[r2SCAN] SnGa₃Cu₄Y₂ in P-4m2, tetragonal: states at Fermi level with spin-orbit coupling = 0.41 per eV per atom